DFT results

Within PBE+U, Na7Co2O6 (#15) is found to have a spin moment per Co atom of 2.45 μB and a spin moment per O atom of 0.24 μB.